Computed values

Within PBEsol, Ga<sub>2</sub>Co<sub>2</sub>La in I4/mmm is found to have a unit-cell volume (Z = 2) of 167.1 Å³.

Ga<sub>2</sub>In<sub>2</sub>SbAs<sub>3</sub> in P3m1 was studied in r2SCAN, where its unit-cell volume equals 217.2 Å³ and its number of formula units Z equals 1.

Au<sub>2</sub>ZrHf in P4mm was studied in HSE06, where its unit-cell volume equals 78.45 Å³ and its number of formula units Z equals 1.

Within LDA, Na<sub>2</sub>SbNbO<sub>6</sub> in Fm-3m is found to have a unit-cell volume of 475.9 Å³ and a number of formula units Z of 4.

Within r2SCAN+rVV10, CaSn4Te5 in P4/nmm is found to have a unit-cell volume (20 atoms) of 637.0 Å³ and a volume per atom of 31.85 Å³.

delafossite silver aluminate in R-3m was studied in r2SCAN+rVV10, where its unit-cell volume (hexagonal axes, 12 atoms) equals 130.7 Å³.

Within r2SCAN, Al<sub>3</sub>InN<sub>4</sub> in R3m is found to have a unit-cell volume (hexagonal axes, 24 atoms) of 279.3 Å³.

Within PET-MAD-S 1.6+D3(BJ) (machine-learned potential), AlGaAs<sub>2</sub> in Pmc2<sub>1</sub> is found to have a unit-cell volume of 180.4 Å³ and a number of formula units Z of 2.

Within PET-MAD-S 1.6 (machine-learned potential), Zn<sub>6</sub>HgCdS<sub>8</sub> in P3m1 is found to have a unit-cell volume of 336.3 Å³, a number of atoms in the cell of 16 and a volume per atom of 21.02 Å³.

barium disilicate (BaSi<sub>2</sub>O<sub>5</sub>) in P3<sub>1</sub>21 was studied in r2SCAN, where its unit-cell volume (24 atoms) equals 345.1 Å³.

Ti2Ga in P63/mmc was studied in PET-MAD-S 1.6 (machine-learned potential), where its unit-cell volume equals 95.94 Å³ and its number of formula units Z equals 2.

Within LDA, hexagonal Ge2Sb2Te5 in P-3m1 is found to have a unit-cell volume (Z = 1) of 252.8 Å³.

Within MS1, Cs<sub>2</sub>N<sub>2</sub>F in C2/m is found to have a unit-cell volume (10 atoms) of 270.2 Å³.

NbSiO<sub>4</sub> in P1 was studied in r2SCAN, where its unit-cell volume (Z = 12) equals 977.0 Å³ and its volume per atom equals 13.57 Å³.

W4S7Se in P3m1 was studied in PET-OMat-S+D3(BJ) (machine-learned potential), where its unit-cell volume equals 214.9 Å³, its number of formula units Z equals 1 and its volume per atom equals 17.91 Å³.

Within PBEsol, Ti<sub>3</sub>VSi<sub>2</sub>Ge<sub>2</sub> in Pm is found to have a unit-cell volume (Z = 1) of 117.4 Å³.

Within MACE-MPA-0 (machine-learned potential), AlCo<sub>4</sub>W in P-3m1 is found to have a unit-cell volume of 142.8 Å³, a number of atoms in the cell of 12 and a volume per atom of 11.90 Å³.

Sr2NbRuO6 in I4/m was studied in PBEsol, where its unit-cell volume (20 atoms) equals 247.2 Å³.

Within HSEsol, Au<sub>3</sub>O in P-31m is found to have a unit-cell volume (Z = 2) of 121.2 Å³.

Within PBEsol, CuCo<sub>3</sub>WTa in R3m is found to have a unit-cell volume (hexagonal axes) of 218.4 Å³ and a number of atoms in the cell of 18.

Within PET-MAD-S 1.6 (machine-learned potential), Nb<sub>5</sub>ZrN<sub>6</sub> in P-6m2 is found to have a unit-cell volume (12 atoms) of 130.9 Å³ and a volume per atom of 10.91 Å³.

Zr<sub>2</sub>SrCaO<sub>6</sub> in P4/mmm was studied in SevenNet-l3i5 (machine-learned potential), where its unit-cell volume (10 atoms) equals 146.1 Å³.

Ti<sub>4</sub>SiC<sub>3</sub> MAX phase was studied in r2SCAN, where its unit-cell volume (Z = 2) equals 185.3 Å³.

Within r2SCAN+rVV10, LiNaF<sub>2</sub> in R3m is found to have a unit-cell volume (hexagonal axes) of 136.6 Å³ and a number of formula units Z of 3.

Ag<sub>3</sub>Ni in Cmmm was studied in EAM (force field), where its unit-cell volume (8 atoms) equals 126.9 Å³.

AlScGaInO<sub>6</sub> in R3 was studied in PBE, where its unit-cell volume (hexagonal axes, 30 atoms) equals 328.6 Å³.

AlGaInAs<sub>3</sub> in P3m1 was studied in PET-OMAD-S (machine-learned potential), where its unit-cell volume (12 atoms) equals 295.0 Å³.

Within HSEsol, double perovskite TaLa<sub>2</sub>LiO<sub>6</sub> is found to have a unit-cell volume of 251.8 Å³ and a number of formula units Z of 2.

FeCoS<sub>4</sub> in P2<sub>1</sub>/c was studied in r2SCAN, where its unit-cell volume equals 163.4 Å³, its number of atoms in the cell equals 12 and its volume per atom equals 13.62 Å³.

InGaSTe in Pmn21 was studied in PBEsol, where its unit-cell volume equals 206.7 Å³ and its number of formula units Z equals 2.

Within PBE, CuPt-type Ga<sub>2</sub>AsSb is found to have a unit-cell volume (hexagonal axes) of 323.1 Å³ and a number of atoms in the cell of 12.

Ba<sub>2</sub>O<sub>2</sub>F<sub>2</sub> in C2/m was studied in BEEF-vdW, where its unit-cell volume (Z = 4) equals 456.5 Å³.